{"compound": "indium monoselenide", "space_group": "C2/m, No. 12", "method": "optB88-vdW", "unit cell volume (24 atoms) [Å³]": 724.5}
{"compound": "ScPb2", "space_group": "Cmcm, No. 63", "method": "DFT (r2SCAN)", "unit cell volume (Z = 4) [Å³]": 313.0}
{"compound": "tantalum trialuminide", "space_group": "P4/mmm, No. 123", "method": "OFR2", "unit cell volume [Å³]": 65.16, "number of atoms in the cell": 4}
{"compound": "CdHgSeTe", "space_group": "P3m1, No. 156", "method": "DFT (PBE)", "unit cell volume (4 atoms) [Å³]": 135.0}
{"compound": "BTaO4", "space_group": "F-43m, No. 216", "method": "DFT (PBEsol)", "unit cell volume (Z = 4) [Å³]": 441.0}
{"compound": "Ir3Cu5", "space_group": "Cmm2", "method": "DFT (PBEsol)", "unit cell volume (16 atoms) [Å³]": 202.4}
{"compound": "AgYIn2I6", "space_group": "R3, No. 146", "method": "hybrid DFT (HSE06)", "unit cell volume (hexagonal axes) [Å³]": 1305, "number of atoms in the cell": 30, "volume per atom [Å³]": 43.50}
{"compound": "TiRh5", "space_group": "Cmmm, No. 65", "method": "hybrid DFT (HSE06)", "unit cell volume [Å³]": 164.4, "number of formula units Z": 2, "volume per atom [Å³]": 13.70}
{"compound": "CsTlPb2Br6", "space_group": "R3, No. 146", "method": "r²SCAN+rVV10", "unit cell volume (hexagonal axes, 30 atoms) [Å³]": 1161, "volume per atom [Å³]": 38.69}
{"compound": "EuBiW2O9", "space_group": "Pnma, No. 62", "method": "DFT (PBE)", "unit cell volume [Å³]": 759.2, "number of atoms in the cell": 52}
{"compound": "silicon", "space_group": "P4_32_12, No. 96", "method": "MACE-MPA-0 (machine-learned potential)", "unit cell volume [Å³]": 216.3, "number of atoms in the cell": 12, "volume per atom [Å³]": 18.02}
{"compound": "Hg3Mo8Se16", "space_group": "P-3m1, No. 164", "method": "r²SCAN+rVV10", "unit cell volume (Z = 1) [Å³]": 602.9, "volume per atom [Å³]": 22.33}
{"compound": "Ga3AlBAs5", "space_group": "Cm, No. 8", "method": "r²SCAN+D3(BJ)", "unit cell volume (Z = 2) [Å³]": 409.6, "volume per atom [Å³]": 20.48}
{"compound": "Cd2TiO4", "space_group": "Fd-3m, No. 227", "method": "DFT (r2SCAN)", "unit cell volume (Z = 8) [Å³]": 726.9, "volume per atom [Å³]": 12.98}
{"compound": "CrHfSbO6", "space_group": "P42nm", "method": "r²SCAN+U", "unit cell volume (18 atoms) [Å³]": 205.7}
{"compound": "Pt2Se3Te", "space_group": "P3m1", "method": "optPBE-vdW", "unit cell volume [Å³]": 138.1, "number of formula units Z": 1, "volume per atom [Å³]": 23.01}